Computed values

formula  symmetry  theory  crystallographic density Dx [g cm⁻³]  formation energy with respect to competing phases [meV per atom]  density of states at the Fermi level [per eV per atom]
Ca3Tm  P63/mmc  DFT-PBE  3.13  145  1.88